Computed values

According to r2SCAN+rVV10, amorphous Si55Ge45 oxide (remark: a learned potential made the glass; the cells have voids; this method failed its lab check; its conductivities tend to be low) has a Allen-Feldman thermal conductivity (100 K) of 0.417 W/(m K), a Allen-Feldman thermal conductivity (150 K) of 0.534 W/(m K), a Allen-Feldman thermal conductivity (200 K) of 0.606 W/(m K), a Allen-Feldman thermal conductivity (250 K) of 0.654 W/(m K), a Allen-Feldman thermal conductivity (400 K) of 0.739 W/(m K) and a Allen-Feldman thermal conductivity (500 K) of 0.771 W/(m K).
At the r2SCAN level, In3P2As in P6_3mc shows a density of 5.000 g/cm³, a mean distance to the nearest neighbour of 2.575 Å, a lattice constant a of 4.215 Å, a lattice constant c of 20.78 Å and a mean distance from the In site to its 4 nearest neighbours of 2.587 Å.
At the HSE06 level, the (010) surface of NaLiZnSe2 in C2/m (6.1 Å film) shows a computed smallest direct gap of 2.072 eV.
At the r2SCAN+rVV10 level, Fe2Re4O16(O2)·12H2O in P-1 shows a density of 3.46 g/cm³, an energy above competing phases of 24 meV/atom and a cohesive energy of 4.32 eV/atom.